Calculated properties

Q: What does a search for hops corrected in HSE06 (with a learned potential, which alone relaxed some or all structures) give for BeThPO4N [No. 14] (ion: Cu, by: interstitial, directions: 1)?
A: The HSE06 migration barrier of interstitial Cu along the lowest-energy path is 3.51 eV.

Task: estimate the HSE06 (on a learned potential's structures, which DFT didn't relax again where its forces were small, with any size correction from that potential's own relaxations, and in HSE06's lattice) result for Mn2SiO4 [Pnma].
Answer: HSE06 migration barrier of interstitial Cu along the lowest-energy path 0.834 eV

Q: What does a search for hops corrected in HSE06 (with a learned potential, which alone relaxed some or all structures) give for BeB2O4 [P1] (ion: Cu, by: interstitial, directions: 1)?
A: The HSE06 migration barrier of interstitial Cu along the lowest-energy path is 4.41 eV.

Task: estimate the HSE06 (on a learned potential's structures, which DFT didn't relax again where its forces were small, with any size correction from that potential's own relaxations, and in HSE06's lattice) result for Ca3Ga2O6 [No. 139] (remark: here with no correction for the supercell's size).
Answer: HSE06 migration barrier of interstitial Cu along the lowest-energy path 0.321 eV